{"formula": "tetragonal Ba2Ag3ZnSb4", "sg": "No. 115", "xc": "r²SCAN+rVV10", "formation energy [eV/atom]": -0.58}
{"formula": "monoclinic CsKCd2SPo2", "sg": "No. 8", "case": "(001) plane strained biaxially by +2.4%", "xc": "r2SCAN meta-GGA", "lowest ω_opt(Γ) (< 0 if imaginary) [1/cm]": 40.48}
{"formula": "Ga7RhTi8F48", "sg": "P-1", "xc": "r²SCAN+U", "remark": "the magnetic order is undecided", "net magnetization [μB/atom]": 0.12}
{"formula": "rhombohedral Sc2AsO", "sg": "No. 166", "xc": "r2SCAN meta-GGA", "bulk modulus [GPa]": 122}
{"formula": "tetragonal Sc2FeRh5B2", "sg": "No. 127", "xc": "DFT (PBEsol)", "ρ(300 K) [micro-ohm cm]": 38.0}
{"formula": "monoclinic LaY2Pd4Ga2", "sg": "No. 12", "xc": "r2SCAN meta-GGA", "remark": "metallic, and in good metals electrons carry most of the heat", "Pugh's ductility index (B/G)": 3.65, "longitudinal sound velocity vL [km/s]": 4.11, "shear wave velocity [km/s]": 1.84, "mean sound velocity vm [km/s]": 2.07, "Debye temperature [K]": 224, "κL,min [W/(m K)]": 0.57}
{"formula": "triclinic Ba(O2)F3", "sg": "No. 2", "xc": "r²SCAN+rVV10 shifted to the HSE06 gap", "theoretical absorption onset energy minus bandgap [eV]": 0.01, "optical absorption edge at 10 μm⁻¹ (direct transitions only) [eV]": 2.93, "α at 589 nm (direct transitions only) [per μm]": 0.00, "ideal solar cell efficiency for a 0.5 μm thick absorber with direct absorption only [%]": 8.9}
{"formula": "orthorhombic K3AuPb4", "sg": "No. 59", "xc": "r2SCAN meta-GGA", "formation energy [eV/atom]": -0.36}
{"formula": "Fe3Al2Si3 (001)/Bi2Te3 (0001) stack", "xc": "r²SCAN+rVV10", "work of separation W_sep [J m-2]": 1.23, "d_min (film–substrate) [Å]": 2.48}
{"formula": "rhombohedral Zr2CBi", "sg": "No. 166", "xc": "r2SCAN meta-GGA", "intensity reflection coefficient at 450 nm [%]": 45, "intensity reflection coefficient at 550 nm [%]": 56, "intensity reflection coefficient at 633 nm [%]": 51, "intensity reflection coefficient at 650 nm [%]": 50}
{"formula": "Na2CuPS4", "sg": "I-4", "xc": "DFT (PBEsol)", "bulk modulus [GPa]": 36}
{"formula": "monoclinic Sr3CuRhO6", "sg": "No. 15", "xc": "r2SCAN meta-GGA", "bulk modulus [GPa]": 109}
{"formula": "double perovskite La2ZnTiO6", "case": "electrons", "xc": "HSE06 + spin-orbit coupling", "Seebeck coefficient S at T = 300 K and doping concentration 1e+18 cm⁻³ [uV/K]": -679, "Seebeck coefficient S at T = 300 K and doping concentration 1e+19 cm⁻³ [uV/K]": -480, "Seebeck coefficient S at T = 300 K and doping concentration 1e+20 cm⁻³ [uV/K]": -286, "Seebeck coefficient S at T = 300 K and doping concentration 1e+21 cm⁻³ [uV/K]": -114}
{"formula": "rhombohedral Fe3GaC", "sg": "No. 166", "xc": "r2SCAN meta-GGA", "electric field gradient Vzz at Fe [×10²¹ V/m²]": -9.62, "quadrupole asymmetry parameter for iron": 0.18, "electric field gradient Vzz at Ga [×10²¹ V/m²]": 2.32, "quadrupole asymmetry parameter for gallium": 0.00, "modulus of the gallium nuclear quadrupole coupling e²Qq/h [MHz]": 9.61, "highest nuclear quadrupole resonance frequency of gallium [MHz]": 4.80}
{"formula": "orthorhombic Zn2TaN3", "sg": "No. 36", "case": "vacancy on the Zn sublattice, chemical potential limit: equilibrium with host decomposition phases", "xc": "r²SCAN with HSE06 band edges", "formation energy with the Fermi level at midgap [eV]": 3.66}
{"formula": "yavapaiite-type BaGe(PO4)2", "sg": "No. 12", "xc": "r2SCAN meta-GGA", "pressure derivative of the highest mode frequency [cm-1/GPa]": 4.0, "Grueneisen coefficient of the highest-lying vibrational mode": 0.24, "γ_min for phonon modes with ω ≥ 50 cm-1": 0.13, "bulk modulus [GPa]": 70}
{"formula": "orthorhombic W5Mo", "sg": "No. 65", "case": "(100) surface", "xc": "r²SCAN+rVV10", "surface formation energy [J m-2]": 3.84}
{"formula": "trigonal Hf3NbMn8", "sg": "No. 156", "xc": "r2SCAN meta-GGA", "⟨q_Bader⟩(Hf) [e]": 1.19, "⟨q_Bader⟩(Nb) [e]": 0.43, "⟨q_Bader⟩(Mn) [e]": -0.50}
{"formula": "Mg2Si", "sg": "Fm-3m", "case": "electrons", "xc": "r²SCAN + spin-orbit coupling", "remark": "The undoped crystal's own electrons and holes change the coefficient by 10 μV/K or more up to 10¹⁹ per cm³ at 600 K and up to 10¹⁹ at 900 K, and the second set's often at heavier doping and lower temperature too. Those values hang on the gap, and on giving electrons and holes the same relaxation time. r2SCAN usually makes a gap too narrow. HSE06 gives these bands a gap of 0.55 eV", "Seebeck coefficient S at T = 900 K and doping concentration 1e+18 cm⁻³ [uV/K]": -44, "Seebeck coefficient S at T = 900 K and doping concentration 1e+19 cm⁻³ [uV/K]": -190, "Seebeck coefficient S at T = 900 K and doping concentration 1e+20 cm⁻³ [uV/K]": -236, "Seebeck coefficient S at T = 900 K and doping concentration 1e+21 cm⁻³ [uV/K]": -112}
{"formula": "tetragonal SnNbMoO6", "sg": "No. 102", "xc": "r²SCAN+U", "distance between the nearest niobium and oxygen atoms [Å]": 1.97, "distance between the nearest tin and oxygen atoms [Å]": 2.06, "distance between the nearest molybdenum and oxygen atoms [Å]": 2.11}
{"formula": "tetragonal Li3TlCd6In2Te4Se8", "sg": "No. 81", "xc": "G0W0@r²SCAN (with r²SCAN's spin-orbit coupling added)", "theoretical lowest direct G₀W₀ quasiparticle gap including SOC [eV]": 1.59, "theoretical offset of the smallest direct gap above the band gap in G0W0 with SOC [eV]": 0.00}
{"formula": "monoclinic Zn5Cr2N7", "sg": "No. 9", "case": "(001) surface", "xc": "r2SCAN meta-GGA", "surface formation energy [J m-2]": 1.41}
{"formula": "tetragonal TaFePtPd", "sg": "No. 119", "case": "(001) plane strained biaxially by -1%", "xc": "EAM (force field)", "remark": "doubtful: it relaxed to a cell whose proportions differ from the given one's by over 8%; without LO-TO splitting", "top zone-centre optical mode [1/cm]": 216}
{"formula": "monoclinic Rb3HfS3", "sg": "No. 12", "xc": "r²SCAN+rVV10", "formation energy [eV/atom]": -1.50}